{"formula": "In2GaBSb2As2", "sg": "Pmm2, no. 25", "xc": "PBEsol", "shear modulus (VRH average) [GPa]": 28.18, "modulus of elasticity (Hill average) [GPa]": 72.96, "Poisson's ratio (Voigt–Reuss–Hill average)": 0.295, "estimated Vickers hardness (empirical correlation) [GPa]": 4.255, "polycrystalline longitudinal sound velocity [km s⁻¹]": 4.104, "polycrystalline shear wave velocity [km s⁻¹]": 2.215}
{"formula": "Rb2EuGaSi4O12", "sg": "C2/c, no. 15", "xc": "r2SCAN", "average Rb Bader charge [e]": 0.90, "average Eu Bader charge [e]": 2.19, "average Ga Bader charge [e]": 2.00, "average Si Bader charge [e]": 3.33, "average O Bader charge [e]": -1.61}
{"formula": "TaNb6MoC4", "sg": "P3m1, no. 156", "xc": "r2SCAN", "unit-cell parameter a [Å]": 3.123, "cell parameter along the c axis [Å]": 19.70, "ρ [g/cm^3]": 8.806, "average nearest-neighbour interatomic distance [Å]": 2.181}
{"formula": "L12 Ni3Ge", "case": "(111) in-plane biaxial strain of -4.5%", "xc": "rSCAN", "remark": "doubtful: the average over energy may be far from the value at the Fermi level itself, and can even change the other way", "density of states within about 0.2 eV of the Fermi energy [states/eV per atom]": 0.516}
{"formula": "Mo2RhPt5", "sg": "Amm2, no. 38", "xc": "r2SCAN", "worst-axis ρ_0λ [×10⁻¹⁶ Ω m²]": 28.2}
{"formula": "MgSeO3", "sg": "Pnma, no. 62", "case": "lithium incorporated on the magnesium sublattice, at the chemical potential limit most favorable to the defect", "xc": "r²SCAN with HSE06 band edges", "remark": "further charges may be stable", "E_f(q = 0, E_F = E_VBM) [eV]": 1.58, "E_f(q = -1, E_F = E_VBM) [eV]": 2.60}
{"formula": "huntite-type TmAl3(BO3)4", "xc": "r2SCAN", "elastic tensor component C11 [GPa]": 430, "elastic tensor component C12 [GPa]": 212, "elastic tensor component C13 [GPa]": 97.8, "elastic tensor component C33 [GPa]": 285, "elastic tensor component C44 [GPa]": 75.9, "elastic tensor component C14 [GPa]": 25.8}
{"formula": "CuHSe", "sg": "P-1", "xc": "rVV10", "softest optical mode frequency at q = 0 (negative if unstable) [1/cm]": -123.8}
{"formula": "cubic InSb(100) deposited on cubic LiI(100)", "xc": "r²SCAN+rVV10", "W_sep [J/m^2]": 0.215, "shortest interfacial contact distance [Å]": 3.04, "interface dipole potential [eV]": 0.513}
{"formula": "SnGe3Si2N8", "sg": "R3m, no. 160", "xc": "PBEsol", "effective mass of electrons [mₑ]": 0.44}
{"formula": "Y2NS", "sg": "R3m, no. 160", "xc": "r2SCAN", "plasma frequency [eV]": 2.61, "rms Fermi velocity ⟨v_F²⟩^(1/2) [×10⁵ m/s]": 4.29, "ρ_0 × λ [×10⁻¹⁶ Ω m²]": 31.6, "lowest plasma frequency ω_p [eV]": 1.83, "ω_p,max [eV]": 2.92, "resistivity scaling figure of merit ρλ for the best axis [×10⁻¹⁶ Ω m²]": 25.7}
{"formula": "CsK2MnCl5", "sg": "I4/mcm, no. 140", "xc": "r²SCAN+U+rVV10", "electron density-of-states effective mass [mₑ]": 9.8, "effective density of states for electrons at room temperature [per cm³]": 7.7e+20, "energy difference from the first conduction band to the next with the same spin [eV]": 0.02, "hole eff. mass [mₑ]": 9.3, "density of states effective mass of holes [mₑ]": 8.0, "300 K effective density of valence-band states N_V [per cm³]": 5.7e+20}